{"compound": "Bi₂CuFeO₆", "space_group": "R3", "method": "r2SCAN+U", "absolute value of the spin moment μ_S at the Cu site (SOC included) [μ_B]": 0.91, "absolute value of the spin moment μ_S at the Fe site (SOC included) [μ_B]": 3.78, "spin contribution to the total magnetic moment with SOC [μB per formula unit]": 2.99}
{"compound": "TlSrTiBr₆", "space_group": "Cc", "method": "r2SCAN+U+rVV10", "absolute value of the spin moment μ_S at the Ti site (SOC included) [μ_B]": 0.88, "spin contribution to the total magnetic moment with SOC [μB per formula unit]": 1.00}
{"compound": "double perovskite Ca₂InOsO₆", "method": "r2SCAN", "absolute value of the spin moment μ_S at the Os site (SOC included) [μ_B]": 1.33}
{"compound": "TaCoRuIn", "space_group": "F-43m", "method": "r2SCAN", "absolute value of the spin moment μ_S at the Co site (SOC included) [μ_B]": 1.49, "absolute value of the spin moment μ_S at the Ru site (SOC included) [μ_B]": 0.21}
{"compound": "USnSe₄", "space_group": "C2/m", "method": "r2SCAN+rVV10", "absolute value of the spin moment μ_S at the U site (SOC included) [μ_B]": 1.60}
{"compound": "Sc₂CoIr", "space_group": "Fm3̄m", "method": "r2SCAN", "absolute value of the spin moment μ_S at the Co site (SOC included) [μ_B]": 1.34}
{"compound": "Zr₂CoPTe", "space_group": "P6₃/mmc", "method": "r2SCAN", "absolute value of the spin moment μ_S at the Co site (SOC included) [μ_B]": 0.53}
{"compound": "TaNb₂Mn₈Al", "space_group": "P3m1", "method": "r2SCAN", "absolute value of the spin moment μ_S at the Nb site (SOC included) [μ_B]": 0.20, "absolute value of the spin moment μ_S at the Mn site (SOC included) [μ_B]": 2.74}
{"compound": "Ta2Fe3Co", "space_group": "P63/mmc", "method": "r2SCAN", "absolute value of the spin moment μ_S at the Ta site (SOC included) [μ_B]": 0.17, "absolute value of the spin moment μ_S at the Fe site (SOC included) [μ_B]": 2.46, "absolute value of the spin moment μ_S at the Co site (SOC included) [μ_B]": 1.77, "spin contribution to the total magnetic moment with SOC [μB per formula unit]": 8.17}
{"compound": "CaIn₂UTe₄", "space_group": "P2/m", "method": "r2SCAN+rVV10", "absolute value of the spin moment μ_S at the U site (SOC included) [μ_B]": 2.20, "spin contribution to the total magnetic moment with SOC [μB per formula unit]": 2.11}
{"compound": "CuFeIrO₆", "space_group": "P3̄1c", "method": "r2SCAN+U", "absolute value of the spin moment μ_S at the Cu site (SOC included) [μ_B]": 0.67, "absolute value of the spin moment μ_S at the Fe site (SOC included) [μ_B]": 3.76, "absolute value of the spin moment μ_S at the Ir site (SOC included) [μ_B]": 0.62, "absolute value of the spin moment μ_S at the O site (SOC included) [μ_B]": 0.14, "spin contribution to the total magnetic moment with SOC [μB per formula unit]": 5.24}
{"compound": "HfCo₄Sn", "space_group": "F4̄3m", "method": "r2SCAN", "absolute value of the spin moment μ_S at the Hf site (SOC included) [μ_B]": 0.32, "absolute value of the spin moment μ_S at the Co site (SOC included) [μ_B]": 1.72, "spin contribution to the total magnetic moment with SOC [μB per formula unit]": 6.05}
{"compound": "CsW2O6", "space_group": "Fd-3m", "method": "r2SCAN", "absolute value of the spin moment μ_S at the W site (SOC included) [μ_B]": 0.20, "spin contribution to the total magnetic moment with SOC [μB per formula unit]": 0.87}
{"compound": "Ta₅V", "space_group": "Cmmm", "method": "r2SCAN", "absolute value of the spin moment μ_S at the V site (SOC included) [μ_B]": 1.53}
{"compound": "TiMn₄Pt₁₅", "space_group": "P4/mmm", "method": "r2SCAN", "absolute value of the spin moment μ_S at the Mn site (SOC included) [μ_B]": 4.07, "spin contribution to the total magnetic moment with SOC [μB per formula unit]": 18.33}
{"compound": "KMgCrTe₃", "space_group": "P2₁/m", "method": "r2SCAN+rVV10", "absolute value of the spin moment μ_S at the Cr site (SOC included) [μ_B]": 3.26, "spin contribution to the total magnetic moment with SOC [μB per formula unit]": 3.01}
{"compound": "CeCdBi₂", "space_group": "I4/mmm", "method": "r2SCAN+rVV10", "absolute value of the spin moment μ_S at the Ce site (SOC included) [μ_B]": 1.08, "spin contribution to the total magnetic moment with SOC [μB per formula unit]": 1.12}
{"compound": "HfFePtAl", "space_group": "F-43m", "method": "r2SCAN", "absolute value of the spin moment μ_S at the Fe site (SOC included) [μ_B]": 1.93}
{"compound": "SnVI4", "space_group": "C2/m", "method": "r2SCAN+U+rVV10", "absolute value of the spin moment μ_S at the V site (SOC included) [μ_B]": 2.72, "spin contribution to the total magnetic moment with SOC [μB per formula unit]": 3.00}
{"compound": "Rb3Ba2US6", "space_group": "C2/m", "method": "r2SCAN+rVV10", "absolute value of the spin moment μ_S at the U site (SOC included) [μ_B]": 1.10, "spin contribution to the total magnetic moment with SOC [μB per formula unit]": 0.93}
{"compound": "TlPu₂O₂", "space_group": "I4/mmm", "method": "r2SCAN", "absolute value of the spin moment μ_S at the Pu site (SOC included) [μ_B]": 4.05}
{"compound": "Pd₁₄PtAl", "space_group": "Amm2", "method": "r2SCAN", "absolute value of the spin moment μ_S at the Pt site (SOC included) [μ_B]": 0.21, "spin contribution to the total magnetic moment with SOC [μB per formula unit]": 3.09}
{"compound": "RaEuTe₂", "space_group": "R3̄m", "method": "r2SCAN+rVV10", "absolute value of the spin moment μ_S at the Eu site (SOC included) [μ_B]": 6.88, "spin contribution to the total magnetic moment with SOC [μB per formula unit]": 6.98}
{"compound": "Co2Rh3Ir3", "space_group": "Immm", "method": "r2SCAN", "absolute value of the spin moment μ_S at the Co site (SOC included) [μ_B]": 2.04, "spin contribution to the total magnetic moment with SOC [μB per formula unit]": 4.78}